DFT results

[DFT (r2SCAN)] Ca8N4Se [F-43m, No. 216]: maximum e33 over all directions = 0.67 C/m2, maximum longitudinal piezoelectric strain coefficient = 14.3 pC/N, largest shear piezoelectric modulus d = 24.8 pC/N, magnitude of the hydrostatic piezoelectric coefficient dh = 0.0 pC/N, maximum longitudinal piezoelectric voltage coefficient g33* = 94.6 mV m/N, highest thickness coupling coefficient k_t² = 3.7 %
[DFT (r2SCAN)] SiBPN4 [R3]: maximum e33 over all directions = 0.20 C/m2, maximum longitudinal piezoelectric strain coefficient = 1.1 pC/N, largest shear piezoelectric modulus d = 2.6 pC/N, magnitude of the hydrostatic piezoelectric coefficient dh = 0.3 pC/N, maximum longitudinal piezoelectric voltage coefficient g33* = 19.7 mV m/N, highest thickness coupling coefficient k_t² = 0.2 %
[DFT (r2SCAN)] Li2ZrTeO6 [R3]: maximum e33 over all directions = 0.45 C/m2, maximum longitudinal piezoelectric strain coefficient = 2.1 pC/N, largest shear piezoelectric modulus d = 3.9 pC/N, magnitude of the hydrostatic piezoelectric coefficient dh = 5.4 pC/N, maximum longitudinal piezoelectric voltage coefficient g33* = 13.4 mV m/N, highest thickness coupling coefficient k_t² = 0.5 %
[r2SCAN+rVV10 and r2SCAN] AsSeS [P21]: maximum e33 over all directions = 0.13 C/m2, magnitude of the hydrostatic piezoelectric coefficient dh = 4.5 pC/N, highest transverse thin-film piezoelectric coefficient e31,f = 0.14 C/m2, (e31,f²/ε)_max = 0.27 GPa
[r2SCAN+rVV10 and r2SCAN] SnSiSe4 [P-42c]: maximum e33 over all directions = 0.10 C/m2, maximum longitudinal piezoelectric strain coefficient = 3.6 pC/N, largest shear piezoelectric modulus d = 13.0 pC/N, magnitude of the hydrostatic piezoelectric coefficient dh = 0.0 pC/N, maximum longitudinal piezoelectric voltage coefficient g33* = 40.3 mV m/N, highest thickness coupling coefficient k_t² = 0.2 %
[DFT (r2SCAN)] Sr2Si5N8 [Pmn21, No. 31]: maximum e33 over all directions = 0.13 C/m2, maximum longitudinal piezoelectric strain coefficient = 0.6 pC/N, largest shear piezoelectric modulus d = 1.4 pC/N, magnitude of the hydrostatic piezoelectric coefficient dh = 0.1 pC/N, maximum longitudinal piezoelectric voltage coefficient g33* = 4.9 mV m/N, highest thickness coupling coefficient k_t² = 0.0 %
[r2SCAN+rVV10 and r2SCAN] GaS [P-6m2]: maximum e33 over all directions = 0.14 C/m2, maximum longitudinal piezoelectric strain coefficient = 1.6 pC/N, largest shear piezoelectric modulus d = 3.2 pC/N, magnitude of the hydrostatic piezoelectric coefficient dh = 0.0 pC/N, maximum longitudinal piezoelectric voltage coefficient g33* = 18.8 mV m/N, highest thickness coupling coefficient k_t² = 0.2 %
[DFT (r2SCAN)] NbIrSn [F-43m, No. 216]: maximum e33 over all directions = 1.15 C/m2, maximum longitudinal piezoelectric strain coefficient = 7.0 pC/N, largest shear piezoelectric modulus d = 12.1 pC/N, magnitude of the hydrostatic piezoelectric coefficient dh = 0.0 pC/N, maximum longitudinal piezoelectric voltage coefficient g33* = 25.3 mV m/N, highest thickness coupling coefficient k_t² = 1.7 %
[r2SCAN and HSE06] Gd2Ge2O7 [P41212, No. 92]: maximum e33 over all directions = 0.00 C/m2, maximum longitudinal piezoelectric strain coefficient = 0.0 pC/N, largest shear piezoelectric modulus d = 1.9 pC/N, magnitude of the hydrostatic piezoelectric coefficient dh = 0.0 pC/N, maximum longitudinal piezoelectric voltage coefficient g33* = 0.0 mV m/N, highest thickness coupling coefficient k_t² = 0.0 %
[r2SCAN+rVV10 and r2SCAN] La3AuSiSe7 [P63, No. 173]: maximum e33 over all directions = 0.37 C/m2, maximum longitudinal piezoelectric strain coefficient = 7.5 pC/N, largest shear piezoelectric modulus d = 11.4 pC/N, magnitude of the hydrostatic piezoelectric coefficient dh = 2.5 pC/N, maximum longitudinal piezoelectric voltage coefficient g33* = 52.9 mV m/N, highest thickness coupling coefficient k_t² = 1.0 %
[r2SCAN+U and HSE06] MnIn2HfO6 [R3, No. 146]: maximum e33 over all directions = 0.54 C/m2, maximum longitudinal piezoelectric strain coefficient = 3.8 pC/N, largest shear piezoelectric modulus d = 7.7 pC/N, magnitude of the hydrostatic piezoelectric coefficient dh = 2.0 pC/N, maximum longitudinal piezoelectric voltage coefficient g33* = 28.9 mV m/N, highest thickness coupling coefficient k_t² = 0.9 %
[r2SCAN+rVV10 and r2SCAN] ordered Hg0.5Cd0.5Te [Cm, No. 8]: maximum e33 over all directions = 0.11 C/m2, maximum longitudinal piezoelectric strain coefficient = 3.8 pC/N, largest shear piezoelectric modulus d = 8.0 pC/N, magnitude of the hydrostatic piezoelectric coefficient dh = 1.4 pC/N, maximum longitudinal piezoelectric voltage coefficient g33* = 27.7 mV m/N, highest thickness coupling coefficient k_t² = 0.1 %